{"compound": "Mo2RhCo", "space_group": "Pmmm, No. 47", "method": "DFT (r2SCAN)", "longest Co–neighbour distance in the first coordination sphere [Å]": 2.685}